Compound  Symmetry  Method  Result
Bi2GeSe4  R-3m  r²SCAN+D4  cell volume (hexagonal axes) 1171 Å³; number of formula units Z 6; volume per atom 27.89 Å³
Pb (lead)  Fm-3m  rVV10  cell volume 130.2 Å³; number of atoms in the cell 4; volume per atom 32.56 Å³
orthorhombic PdS2  Pbca  DFT (LDA)  cell volume (Z = 4) 211.2 Å³
MnMoO4  I41/a  hybrid DFT (HSE06)  cell volume (24 atoms) 277.0 Å³